DFT results

Compound  Space group  Functional  Remark  Result
hexagonal FeSe  P63/mmc  SCAN  other calculations of this phase find no net moment  net moment 2.87 μB/formula unit
CHP  R3m  r2SCAN+rVV10  -  net moment per formula unit 0.00 μB
strontium manganite  Pnma  r2SCAN  -  total spin moment 0.00 μB/formula unit
Al₄Zn₅S₁₁  P1  r2SCAN  -  magnetic moment per formula unit 0.00 μB
Li5V3Te7O30  P1  r2SCAN  the magnetic order is undecided  net moment per formula unit 0.00 μB
CoCu₂Br₄  I4̄2m  r2SCAN  other calculations of this phase find no net moment  total spin moment per formula unit 3.00 μB
TaNb₂VO₈  Imm2  PBEsol  not the ground state  total spin moment 2.91 μB/formula unit
vanadium disulfide  R3m  PBEsol+SOC  other calculations of this phase find no net moment  net magnetic moment 0.73 μB/formula unit
epsilon carbide (Fe₃C)  -  r2SCAN-L  -  net magnetic moment per formula unit 6.07 μB
AuKSe  Cmcm  r2SCAN  -  magnetic moment 0.00 μB per formula unit
Co₇Ti₄Ge₄  Fd3̄m  r2SCAN  -  total magnetic moment per formula unit 5.00 μB
NiZn₂Mg₂O₅  R3̄m  HSE06  -  total spin moment 0.00 μB per formula unit
Cu₅FeSc₆  Immm  r2SCAN  -  net moment 0.00 μB per formula unit
KAsSe₂  Cc  PBE  -  magnetic moment 0.00 μB per formula unit
Ba₄Fe₃CrS₈O₃₂  P1̄  r2SCAN+U  the magnetic order is undecided  total magnetic moment 0.00 μB per formula unit
Al₃Pt₂La  Cmcm  r2SCAN  -  net magnetic moment per formula unit 0.00 μB
HgCsCl₃  P3₂  r2SCAN+rVV10  -  magnetic moment 0.00 μB/formula unit
Ni₅Pd₂Co  Cmmm  r2SCAN  another spin order may be lower  total magnetic moment per formula unit 6.33 μB
BaBe2P2  I4/mmm  r2SCAN  -  magnetic moment per formula unit 0.00 μB
PdErAs  F4̄3m  PBEsol  other calculations of this phase find no net moment  net moment 2.77 μB per formula unit
Ti₄SiN₂  Cmcm  r2SCAN  -  total spin moment 0.00 μB per formula unit
tetragonal yttrium oxychloride  P4/nmm  r2SCAN+D4  -  magnetic moment 0.00 μB per formula unit
TaAlCd₂O₆  P2₁/c  r2SCAN  -  magnetic moment 0.00 μB/formula unit
YIG  Ia3̄d  rev-vdW-DF2+U  -  net magnetic moment 25.0 μB per formula unit